According to r2SCAN+rVV10, amorphous C64H26B10 at 2.076 g/cm³ (remark: a learned potential made the glass) has a Cahill-Pohl minimum thermal conductivity at 300 K of 1.9 W/(m K), a Cahill-Pohl minimum thermal conductivity at high temperature of 3.5 W/(m K), a longitudinal speed of sound of 11.1 km/s and a transverse speed of sound of 6.34 km/s.
According to MACE-MPA-0 (machine-learned potential), a neutral missing tantalum atom in Si3TaTi2 [P2/m, no. 10] (relative to the pure elements, supercell of 36 atoms) has a defect formation energy of 1.28 eV.
At the MACE-MPA-0 (machine-learned potential) level, NiSi3TiV [Amm2, no. 38] shows a bulk modulus of 161 GPa.
According to r2SCAN, CuLi7Si2 [Pnma, no. 62] has a field gradient Vzz (Cu) of -7.40 ×10²¹ V/m², a field gradient's asymmetry (Cu) of 0.10, a quadrupole coupling size (Cu) of 39.4 MHz and a highest NQR line (Cu) of 19.7 MHz.
At the r2SCAN with HSE06 band edges level, an aluminum dopant on a silicon site in BeNa2O4Si [P21/c, no. 14] (remark: further charges may be stable) shows a zero phonon line (electron capture at charge 0) of 4.95 eV, a relaxation energy (electron capture at charge 0) of 0.94 eV, a mean phonon energy (electron capture at charge 0) of 77 meV, a lower bound on the Huang Rhys factor (electron capture at charge 0) of 12.2, a classical barrier to nonradiative capture (electron capture at charge 0) of 4.27 eV and an emission peak if radiative (electron capture at charge 0) of 4.01 eV.
At the r2SCAN level, the (100) facet of Si9Sn [P2/c, no. 13] (remark: may be polar) shows a surface energy of 1.40 J/m2.
According to r2SCAN, CoHfRhTi [F-43m, no. 216] has a states at the Fermi level per eV per atom of its element (Hf 5d) of 0.55, a states at the Fermi level per eV per atom of its element (Ti 3d) of 1.11, a states at the Fermi level per eV per atom of its element (Co 3d) of 0.21 and a states at the Fermi level per eV per atom of its element (Rh 4d) of 0.32.
At the r2SCAN level, LaCo2Ru [R-3m] (remark: metallic, and in good metals electrons carry most of the heat) shows a bulk over shear modulus of 2.72, a longitudinal sound speed of 4.53 km/s, a transverse sound speed of 2.25 km/s, a mean sound speed of 2.53 km/s, a Debye temperature of 282 K and a minimum lattice thermal conductivity of 0.71 W/(m K).
At the r2SCAN + spin-orbit coupling level, electrons as charge carriers in GePdS [Pca21, no. 29] (remark: The undoped crystal's own electrons and holes change the coefficient by 10 μV/K or more up to 10¹⁹ per cm³ at 600 K and up to 10²⁰ at 900 K, and the second set's often at heavier doping and lower temperature too. Those values hang on the gap, and on giving electrons and holes the same relaxation time. r2SCAN usually makes a gap too narrow. HSE06 gives these bands a gap of 0.46 eV) shows a Seebeck coefficient at 300 K (doping 1e+18 per cm³) of -374 μV/K, a Seebeck coefficient at 300 K (doping 1e+19 per cm³) of -194 μV/K, a Seebeck coefficient at 300 K (doping 1e+20 per cm³) of -70 μV/K and a Seebeck coefficient at 300 K (doping 1e+21 per cm³) of -36 μV/K.
According to r2SCAN, Al3Pt4Y [R-3m, no. 166] has an electrons per atom (filled shells, Y 4d) of 1.9, a band centre from the Fermi level (filled shells, Y 4d) of -2.39 eV, an electrons per atom (filled shells, Pt 5d) of 9.0, a band centre from the Fermi level (filled shells, Pt 5d) of -4.00 eV, an electrons per atom (filled shells, Al 3p) of 2.2 and a band centre from the Fermi level (filled shells, Al 3p) of -4.47 eV.
According to r2SCAN, the 57Fe Mössbauer spectrum of Fe4TaTi5 [P4/mmm, no. 123] has a mean isomer shift against α-iron of -0.28 mm/s.
At the r2SCAN level, Pd8RhZn2 [C2/m, no. 12] shows a resistivity times mean free path along worst axis of 16.3 ×10⁻¹⁶ Ω m² and a spin polarisation of current of 11 %.